First-principles data

| compound | space group | functional | result |
|---|---|---|---|
| SrHg | Pm-3m | DFT (r2SCAN) | cell volume (2 atoms) 62.77 Å³ |
| GdOI | P4/nmm | r2SCAN+rVV10 | cell volume (6 atoms) 144.4 Å³ |